When Al6ZnRu5 [Immm] is calculated with r2SCAN, the elastic constant (C11) is 367 GPa, the elastic constant (C12) is 118 GPa, the elastic constant (C13) is 110 GPa, the elastic constant (C22) is 303 GPa, the elastic constant (C23) is 152 GPa and the elastic constant (C33) is 351 GPa. When Ba2SrSn2Sb4 [C2/m] is calculated with r2SCAN+rVV10, the elastic constant (C11) is 46.8 GPa, the elastic constant (C12) is 17.4 GPa, the elastic constant (C13) is 11.9 GPa, the elastic constant (C22) is 65.5 GPa, the elastic constant (C23) is 36.1 GPa and the elastic constant (C33) is 41.3 GPa. We ran r2SCAN on AlPdCaSi2 [I-4m2] and found that its elastic constant (C11) is 170 GPa, its elastic constant (C12) is 51.3 GPa, its elastic constant (C13) is 66.0 GPa, its elastic constant (C33) is 219 GPa, its elastic constant (C44) is 63.4 GPa and its elastic constant (C66) is 37.0 GPa. We ran r2SCAN on Y6S5 [C2/m] and found that its elastic constant (C46) is 17.5 GPa. When Ga3NbSc2 [Cmmm] is calculated with r2SCAN, the elastic constant (C11) is 150 GPa, the elastic constant (C12) is 63.0 GPa, the elastic constant (C13) is 87.5 GPa, the elastic constant (C22) is 162 GPa, the elastic constant (C23) is 80.8 GPa and the elastic constant (C33) is 140 GPa. When TiGe2O6 [C2/c] is calculated with r2SCAN, the elastic constant (C11) is 165 GPa, the elastic constant (C12) is 64.8 GPa, the elastic constant (C13) is 61.8 GPa, the elastic constant (C22) is 156 GPa, the elastic constant (C23) is 59.1 GPa and the elastic constant (C33) is 169 GPa. When ZnPt6Fe [P4/mmm] is calculated with r2SCAN, the elastic constant (C11) is 320 GPa, the elastic constant (C12) is 198 GPa, the elastic constant (C13) is 204 GPa, the elastic constant (C33) is 320 GPa, the elastic constant (C44) is 105 GPa and the elastic constant (C66) is 105 GPa. We ran r2SCAN+rVV10 on Rb4P2Se9 [C2/c] and found that its elastic constant (C11) is 27.8 GPa, its elastic constant (C12) is 12.0 GPa, its elastic constant (C13) is 11.2 GPa, its elastic constant (C22) is 25.1 GPa, its elastic constant (C23) is 8.5 GPa and its elastic constant (C33) is 30.7 GPa.